According to MACE-MPA-0 (machine-learned potential), beta-quartz germanium(IV) oxide has a unit cell volume of 150.9 Å³ and a number of atoms in the cell of 9. At the PBEsol level, Bi1 Na1 Sb1 Zn1 in I4/mmm shows a volume of the unit cell (16 atoms) of 424.0 Å³. At the r²SCAN level, N4 Ta3 Ti1 in P-6m2 shows a conventional cell volume of 84.34 Å³, a number of formula units Z of 1 and a volume per atom of 10.54 Å³. At the PBEsol level, K3LuNb2O8 in P-3m1 shows a unit cell volume of 238.1 Å³ and a number of atoms in the cell of 14. At the SevenNet-0+D3(BJ) (machine-learned potential) level, Au3 K1 Li1 Na1 P2 in R3m shows a unit-cell volume (hexagonal axes, 24 atoms) of 511.3 Å³. According to r²SCAN, alpha-quartz beryllium difluoride has a volume of the unit cell (9 atoms) of 97.47 Å³. At the r²SCAN level, Ag1 H3 La1 in Pm-3m shows a unit cell volume of 61.00 Å³ and a number of atoms in the cell of 5. According to PBEsol, Al3 La3 Pd1 Si2 in P-62m has a volume of the conventional unit cell of 193.5 Å³ and a number of formula units Z of 1. According to SevenNet-0 (machine-learned potential), ordered Ba0.5Sr0.5TiO3 in I4mm has a unit cell volume of 259.6 Å³ and a number of atoms in the cell of 20. According to MACE-MPA-0 (machine-learned potential), ordered Sr0.5Ca0.5HfO3 in I-42m has a volume of the unit cell of 270.8 Å³ and a number of atoms in the cell of 20. At the vdW-DF-C09 level, As1 Nb2 O10 Ta1 in Pm shows a volume of the unit cell (Z = 1) of 188.8 Å³. According to r²SCAN+D4+SOC, Ca2 Cu2 Ga1 in C2/m has a unit cell volume (10 atoms) of 202.3 Å³. At the SevenNet-l3i5 (machine-learned potential) level, spinel cobalt ferrite in Fd-3m shows a unit cell volume (Z = 8) of 623.5 Å³. According to r²SCAN+D3(BJ), HfSn2PtTe8 in P2/m has a cell volume V of 373.2 Å³, a number of atoms in the cell of 12 and a volume per atom of 31.10 Å³. According to HSEsol, Mo3 Na1 Se3 in P63/m has a unit-cell volume (Z = 2) of 287.7 Å³. At the PBE+U level, Fe1 Ge2 Li1 O6 in C2/c shows a volume of the conventional unit cell (40 atoms) of 453.6 Å³. According to r²SCAN, AgCd2AlS4 in I-42m has a unit cell volume (Z = 2) of 372.2 Å³. At the PBEsol level, LaBe2Ga2 in I4/mmm shows a conventional cell volume (10 atoms) of 165.4 Å³. According to PET-OMat-S (machine-learned potential), ordered KCdCl1.5I1.5 in P-4m2 has a unit-cell volume of 390.9 Å³ and a number of atoms in the cell of 10. At the PBE+U level, EuZnS2 in Pnma shows a unit-cell volume (Z = 4) of 365.6 Å³. At the r²SCAN+U level, La2 Ni1 O5 in P21/c shows a volume of the unit cell (Z = 4) of 396.2 Å³. According to EAM (force field), hcp gold in P63/mmc has a unit cell volume of 34.07 Å³ and a number of atoms in the cell of 2. At the MACE-MPA-0 (machine-learned potential) level, tin(IV) oxide in I-42d shows a conventional cell volume of 275.3 Å³ and a number of formula units Z of 4. According to r²SCAN, Al2 In3 P2 Sb3 in R3m has a unit-cell volume (hexagonal axes) of 866.7 Å³ and a number of formula units Z of 3.